Calculations on tetragonal SiSe$_2$ in I4/mcm, No. 140 with MS1 (remark: doubtful: it includes the strain energy of another functional's geometry) yield an energy relative to the I-42d structure of -18.74 meV/atom.